Computed values

Calculations on HgGd₂ (space group I4/mmm) with r2SCAN yield a cell volume V of 171.5 Å³ and a number of formula units Z of 2.
With SevenNet-l3i5 (machine-learned potential), we obtain for NbBiN₂Cl₂ (space group Cmmm) a unit-cell volume of 230.3 Å³ and a number of formula units Z of 2.
Calculations on rhombohedral bismuth telluride with r2SCAN+rVV10 yield a unit cell volume (hexagonal axes, Z = 3) of 528.0 Å³.
With r2SCAN+U+rVV10, we obtain for Cr₂Ca₂O₅ (space group Ima2) a volume of the unit cell of 436.7 Å³ and a number of atoms in the cell of 36.
Calculations on CrAlLi₆O₄F₄ (space group P2/c) with r2SCAN+U yield a unit cell volume (Z = 2) of 262.1 Å³.
Calculations on V₂TbK₂RbO₈ (space group P3̄m1) with r2SCAN+rVV10 yield a cell volume V (14 atoms) of 230.0 Å³.
Calculations on ScSiTe (space group P4/nmm) with r2SCAN+D4 yield a cell volume (6 atoms) of 127.0 Å³ and a volume per atom of 21.16 Å³.
With r2SCAN, we obtain for rock-salt LaTe (space group Fm-3m) a unit-cell volume of 273.9 Å³, a number of formula units Z of 4 and a volume per atom of 34.24 Å³.
With r2SCAN+U, we obtain for MoLu₂O₆ (space group C2/c) a volume of the unit cell (Z = 8) of 876.2 Å³ and a volume per atom of 12.17 Å³.
With mBEEF, we obtain for PdNaO₆Br (space group P312) a cell volume V of 109.9 Å³, a number of atoms in the cell of 9 and a volume per atom of 12.21 Å³.
Calculations on Zn₂HgCaS₄ (space group P3m1) with PBE yield a cell volume (Z = 1) of 194.8 Å³.
Calculations on TlZrS2Cl (space group P21/m) with r2SCAN+rVV10 yield a volume of the conventional unit cell of 260.2 Å³ and a number of atoms in the cell of 10.
Calculations on ZrNb3Si4 (space group Pm) with PET-OMat-S (machine-learned potential) yield a unit-cell volume of 128.5 Å³, a number of formula units Z of 1 and a volume per atom of 16.07 Å³.
Calculations on InZnAsSe (space group R3m) with PBEsol yield a volume of the conventional unit cell (hexagonal axes) of 305.4 Å³ and a number of atoms in the cell of 12.
With r2SCAN+rVV10, we obtain for CuTlO₂ (space group Cmcm) a unit-cell volume of 258.1 Å³ and a number of formula units Z of 4.
Calculations on TiWN2 (space group Pmm2) with PET-MAD-S 1.6 (machine-learned potential) yield a volume of the unit cell of 39.46 Å³, a number of atoms in the cell of 4 and a volume per atom of 9.864 Å³.
Calculations on NaAuTe (space group F-43m) with r2SCAN yield a unit cell volume (12 atoms) of 310.0 Å³.
Calculations on CrMg3 (space group I4/mmm) with r2SCAN yield a cell volume V of 330.5 Å³ and a number of formula units Z of 4.
With r2SCAN, we obtain for Cu₂BaO₂ (space group I4₁/amd) a unit cell volume of 329.8 Å³ and a number of atoms in the cell of 20.
With HSE06, we obtain for SnPbK₂As₂ (space group P3m1) a unit cell volume (Z = 1) of 196.0 Å³ and a volume per atom of 32.66 Å³.
Calculations on MoVTaO₈ (space group Cm) with r2SCAN yield a volume of the unit cell of 293.8 Å³, a number of atoms in the cell of 22 and a volume per atom of 13.36 Å³.
Calculations on HPOI₃AsF₆ (space group Pnma) with r2SCAN+rVV10 yield a unit cell volume (52 atoms) of 1053 Å³ and a volume per atom of 20.25 Å³.
With HSE06, we obtain for Pb₂SrSe₃ (space group Immm) a conventional cell volume (Z = 2) of 359.0 Å³.
Calculations on GaIrRuCa₂Si (space group Pmm2) with r2SCAN yield a volume of the conventional unit cell (Z = 1) of 123.8 Å³.